When ordered Mg0.75Zn0.25O (space group Cmmm) (at 4 GPa) is calculated with PBEsol, the cell volume per atom is 9.2 Å3/atom. We ran r2SCAN shifted to the HSE06 gap + SOC on ordered Cs0.25Rb0.75Au (space group R-3m) and found that its static refractive index n(0) is 2.55, its ε_inf is 6.51, its refractive index at 589 nm is 3.25, its long-wavelength birefringence is 0.002, its birefringence at a wavelength of 589 nm is 0.003 and its absorption threshold for vertical transitions at α = 1 μm⁻¹ is 1.47 eV.